DFT results

When LiFeO2 (Pna21) (transition: Néel) is calculated with HSE06 fit to orders, Monte Carlo, the Néel temperature by the fit to orders in HSE06 is 610 K. Experimentally, LiFeO2 (tetragonal, I41/amd) has a Néel temperature of 315 K (approximate).